zinc-blende ZnS by at 0 K, r²SCAN+rVV10 → max. clamped EO coefficient r_ij 1.97 pm/V, constant-strain EO figure of merit n³r in the most favorable direction 24.9 pm/V, largest clamped electro-optic figure of merit n³r/ε with ε along the field 2.96 pm/V